formula  functional  result
NdAlO3(01-12) [R-3c] covered by Bi2Te3(0001) [R-3m]  r2SCAN+rVV10  shortest distance across 2.03 Å
F-43m InAs(110) on Pn-3m Cu2O(110)  r2SCAN+rVV10  shortest distance across 2.28 Å
Ca3WO6(10-1) [P21/c] covered by LuPd(110) [Pm-3m]  r2SCAN+rVV10  shortest distance across 2.02 Å; interface dipole 0.48 eV
Fm-3m Ag(100) on R-3m CdCN2(01-12)  r2SCAN+rVV10  shortest distance across 2.39 Å; interface dipole 0.24 eV